Simulation summary

Ca2Al2Se5 (space group P-3m1) was studied in rev-vdW-DF2, where its unit cell volume equals 233.6 Å³ and its number of formula units Z equals 1.